{"compound": "berthierite (FeSb2S4)", "method": "rVV10", "unit cell volume (28 atoms) [Å³]": 583.5}
{"compound": "YAuSi", "space_group": "P63mc, #186", "method": "DFT-PBEsol", "unit cell volume [Å³]": 119.7, "number of formula units Z": 2}
{"compound": "MnCuGa", "space_group": "Imma, #74", "method": "DFT-r2SCAN", "unit cell volume [Å³]": 166.1, "number of formula units Z": 4}
{"compound": "fluorite-type AuGa2", "method": "PET-MAD-S 1.6 (machine-learned potential)", "unit cell volume (12 atoms) [Å³]": 226.1}
{"compound": "PbBi2HfO6", "space_group": "R3, #146", "method": "PET-OMat-S (machine-learned potential)", "unit cell volume (hexagonal axes, 30 atoms) [Å³]": 485.2}
{"compound": "EuRu2As2", "space_group": "I4/mmm", "method": "DFT-r2SCAN", "unit cell volume (10 atoms) [Å³]": 188.0}
{"compound": "LiN2", "space_group": "P63/mmc", "method": "DFT-r2SCAN", "unit cell volume (Z = 2) [Å³]": 57.96}
{"compound": "CdHgSSe", "space_group": "R3m", "method": "Stillinger-Weber (force field)", "unit cell volume (hexagonal axes) [Å³]": 317.1, "number of formula units Z": 3}
{"compound": "PdAgSn", "space_group": "P4/nmm", "method": "SOGGA", "unit cell volume (6 atoms) [Å³]": 107.8, "volume per atom [Å³]": 17.97}
{"compound": "NaCl-type strontium oxide", "method": "DFT (LDA)", "unit cell volume [Å³]": 129.6, "number of formula units Z": 4}
{"compound": "Ca2ScTaO6", "space_group": "Fm-3m, #225", "method": "DFT-PBEsol", "unit cell volume [Å³]": 508.9, "number of atoms in the cell": 40, "volume per atom [Å³]": 12.72}
{"compound": "ordered Sr0.5Ca1.5LaSbO6", "space_group": "P1, #1", "method": "DFT-HSE06", "unit cell volume [Å³]": 277.0, "number of atoms in the cell": 20}
{"compound": "LiIn2BiSeS", "space_group": "Imm2, #44", "method": "r2SCAN+D3(BJ)", "unit cell volume (Z = 2) [Å³]": 336.3, "volume per atom [Å³]": 28.02}
{"compound": "LaPtSi", "space_group": "Fdd2, #43", "method": "DFT-r2SCAN", "unit cell volume (24 atoms) [Å³]": 533.0}
{"compound": "TaNS", "space_group": "R-3m, #166", "method": "r2SCAN+rVV10", "unit cell volume (hexagonal axes) [Å³]": 278.8, "number of atoms in the cell": 18}
{"compound": "Th2InN", "space_group": "P4/nmm, #129", "method": "DFT-r2SCAN", "unit cell volume (Z = 2) [Å³]": 206.6, "volume per atom [Å³]": 25.83}
{"compound": "RbZn2I5", "space_group": "C2", "method": "DFT-PBEsol", "unit cell volume [Å³]": 634.6, "number of formula units Z": 2}
{"compound": "C10H14O4Pt", "space_group": "P-1, #2", "method": "r2SCAN+D3(BJ)", "unit cell volume [Å³]": 264.3, "number of atoms in the cell": 29}
{"compound": "t-tellurium", "method": "optB86b-vdW", "unit cell volume (3 atoms) [Å³]": 99.90}
{"compound": "InPO2", "space_group": "R-3m, #166", "method": "r2SCAN-L", "unit cell volume (hexagonal axes) [Å³]": 169.4, "number of atoms in the cell": 12, "volume per atom [Å³]": 14.12}
{"compound": "Hf3C2", "space_group": "P63/mmc, #194", "method": "MACE-MPA-0 (machine-learned potential)", "unit cell volume (Z = 2) [Å³]": 152.3}
{"compound": "In3Sn4", "space_group": "C2/m", "method": "PET-OMAD-S (machine-learned potential)", "unit cell volume [Å³]": 398.6, "number of formula units Z": 2}
{"compound": "Sr2ZrTiO6", "space_group": "P4/mbm, #127", "method": "DFT-PBE", "unit cell volume [Å³]": 265.9, "number of formula units Z": 2}
{"compound": "Au6In5Bi", "space_group": "R32, #155", "method": "PET-OMat-S (machine-learned potential)", "unit cell volume (hexagonal axes) [Å³]": 860.4, "number of atoms in the cell": 36, "volume per atom [Å³]": 23.90}
{"compound": "Cd3SbI3", "space_group": "Pm-3m", "method": "DFT-r2SCAN", "unit cell volume (7 atoms) [Å³]": 228.2}
{"compound": "LiSi7S", "space_group": "P-3m1, #164", "method": "r2SCAN+rVV10", "unit cell volume [Å³]": 349.7, "number of atoms in the cell": 18}
{"compound": "B1 yttrium nitride", "method": "revTPSS", "unit cell volume (8 atoms) [Å³]": 117.3}
{"compound": "TlPaO3", "space_group": "Pm-3m, #221", "method": "DFT-r2SCAN", "unit cell volume [Å³]": 83.90, "number of atoms in the cell": 5, "volume per atom [Å³]": 16.78}
{"compound": "YScAlN3", "space_group": "Pmmm", "method": "DFT-PBE", "unit cell volume (Z = 2) [Å³]": 141.4, "volume per atom [Å³]": 11.79}
{"compound": "tin dioxide (SnO2)", "space_group": "P6222, #180", "method": "DFT-PBE", "unit cell volume [Å³]": 210.5, "number of atoms in the cell": 9}
{"compound": "germanium diselenide (GeSe2)", "space_group": "P-3m1, #164", "method": "DFT-HSE06", "remark": "doubtful: it relaxed to a cell whose proportions differ from the given one's by over 8%", "unit cell volume [Å³]": 76.67, "number of atoms in the cell": 3}
{"compound": "InGa3Al4N2P6", "space_group": "Cm", "method": "DFT-PBEsol", "unit cell volume (32 atoms) [Å³]": 597.3}